crystal	symmetry	functional	volume per atom [Å3/atom]
SrPt4Ga2Al	R-3m, rhombohedral	r²SCAN	18.2
GaSi2Te6	C2/c, monoclinic	r2SCAN+rVV10	32.5
Sr2Pt3Al4Ge	P-4m2, tetragonal	r²SCAN	20.0
WNi4Ir	F-43m, cubic	r²SCAN	11.7